Calculations on Sc4Zn3In (R-3m, #166) with r2SCAN meta-GGA yield an energy above the convex hull of 9 meV per atom, a cohesive energy per atom of 3.30 eV/atom, a N(E_F) of 0.80 per eV per atom, a γ_bare of 15.12 mJ/(mol K²) and a density of 5.23 g/cm^3.

Calculations on Cs2PaW3O12 (R-3m, #166) with r2SCAN meta-GGA yield an energy above the convex hull of 24 meV per atom, a cohesive energy per atom of 6.30 eV/atom, a N(E_F) of 0.37 per eV per atom, a γ_bare of 15.8 mJ/(mol K²), a density of 6.95 g/cm^3 and a formation enthalpy with spin-orbit coupling of -2.647 eV/atom.

Calculations on Hf4Ru3Zn (Pmmm, #47) with r2SCAN meta-GGA yield an energy above the convex hull of 24 meV per atom, a cohesive energy per atom of 6.41 eV/atom, a N(E_F) of 0.22 per eV per atom, a γ_bare of 4.16 mJ/(mol K²), a density of 13.14 g/cm^3 and a formation enthalpy with spin-orbit coupling of -0.694 eV/atom.

Calculations on Y2NiGa (P21/m, #11) with r2SCAN meta-GGA yield an energy above the convex hull of 43 meV per atom, a cohesive energy per atom of 4.46 eV/atom, a N(E_F) of 0.68 per eV per atom, a γ_bare of 6.36 mJ/(mol K²) and a density of 5.82 g/cm^3.

Calculations on La3Mg2Pd4 (C2/m, #12) with r2SCAN meta-GGA yield an energy above the convex hull of 35 meV per atom, a cohesive energy per atom of 4.23 eV/atom, a N(E_F) of 0.63 per eV per atom, a γ_bare of 13.41 mJ/(mol K²) and a density of 6.96 g/cm^3.

With r2SCAN meta-GGA, we obtain for Cu2AlSnSe4 (I-42m, #121) an energy above the convex hull of 76 meV per atom, a cohesive energy per atom of 3.59 eV/atom, a N(E_F) of 0.33 per eV per atom, a γ_bare of 6.16 mJ/(mol K²), a density of 5.13 g/cm^3 and a formation enthalpy with spin-orbit coupling of -0.488 eV/atom.

Calculations on ZrCuSi (I4/mmm, #139) with r2SCAN meta-GGA yield an energy above the convex hull of 5 meV per atom, a cohesive energy per atom of 5.45 eV/atom, a N(E_F) of 0.31 per eV per atom, a γ_bare of 2.22 mJ/(mol K²) and a density of 6.49 g/cm^3.

With r2SCAN meta-GGA, we obtain for Ni8Rh2Zn (C2/m) an energy above the convex hull of 49 meV per atom, a cohesive energy per atom of 4.54 eV/atom, a N(E_F) of 0.96 per eV per atom, a γ_bare of 25.0 mJ/(mol K²) and a density of 9.79 g/cm^3.